Computed values

1. Ni₆Pt₅Cu in No. 71: r2SCAN Ni 3d partial density of states at the Fermi level per eV per Ni atom 1.49, Pt 5d partial density of states at the Fermi level per eV per Pt atom 0.65, Cu 3d partial density of states at the Fermi level per eV per Cu atom 0.29